Simulation summary

S2Si [Pna21, orthorhombic] by PET-OMAD-S+D3(BJ) (machine-learned potential) → cell volume 241.1 Å³, number of atoms in the cell 12, volume per atom 20.09 Å³